DFT results

Task: estimate the r2SCAN result for Ni2AgCu2 (I4mm) (remark: another spin order may be lower).
Answer: magnetic moment per formula unit 1.27 μB

Q: What does PBE+U give for MnSb2VO6 (C2/c) (remark: another spin order may be lower)?
A: The net moment is 6.0 μB/formula unit.

Task: estimate the LDA result for CrPt9Cu2 (P4/mmm) (remark: another spin order may be lower).
Answer: total magnetic moment per formula unit 2.37 μB

Q: What does r2SCAN give for LuPt3B (P4mm)?
A: The magnetic moment per formula unit is 0.00 μB.

Q: What does r2SCAN give for Tl2MgB4O10 (P21/c)?
A: The net magnetic moment is 0.00 μB/formula unit.

Task: estimate the PBEsol+SOC result for ZrWCoSi2 (I-4m2) (remark: another spin order may be lower).
Answer: net magnetic moment 1.13 μB per formula unit

Q: What does r2SCAN give for VZn (Cmme)?
A: The magnetic moment is 0.00 μB per formula unit.

Task: estimate the PBEsol result for Mn2CoPd8 (C2/m) (remark: doubtful; another spin order may be lower).
Answer: net magnetic moment 11.60 μB per formula unit

Task: estimate the r2SCAN result for Na4Ag3F8 (Cmmm) (remark: the magnetic order is undecided).
Answer: net magnetic moment 1.00 μB per formula unit

Q: What does r2SCAN give for PbIn2Te4 (I-4)?
A: The net moment m per formula unit is 0.00 μ_B.

Task: estimate the r2SCAN result for Mg6SnO8 (Fm-3m).
Answer: net moment m per formula unit 0.00 μ_B

Task: estimate the r2SCAN result for Mg2AuIn (P4/mmm).
Answer: magnetic moment 0.00 μB/formula unit